First-principles data

compound & symmetry & functional & remark & magnetic moment [μB per formula unit] \\
\hline
Sr4Ti3IrO12 & P4/m & HSE & - & 0.00 \\
Sr$_{3}$(BO$_{3}$)As & P6$_{3}$/mmc, #194 & r2SCAN+rVV10 & - & 0.00 \\
La2MoO6 & I-42m & HSE & - & 0.00 \\
K2NiCl5 & I4mm & LDA & - & 1.00 \\
Li$_{2}$Te & P$\bar{4}$3m, #215 & r²SCAN & - & 0.00 \\
Sc2CuGa3 & Pmm2 & r²SCAN & - & 0.00 \\
CeSiO4 & I41/amd & r2SCAN+rVV10 & - & 0.00 \\
Cu$_{5}$CoPd$_{3}$Pt & Pmm2, #25 & r²SCAN & another spin order may be lower & 2.18 \\
fct CoPt & - & GGA-PBEsol & - & 2.28 \\
MgZn$_{3}$Se$_{4}$ & I$\bar{4}$2m, #121 & HSE & - & 0.00 \\
ScMo(BO$_{3}$)$_{2}$ & R$\bar{3}$, #148 & r2SCAN+U & - & 0.00 \\
CsSn2Ta3O10 & Amm2 & GGA-PBE & - & 0.00 \\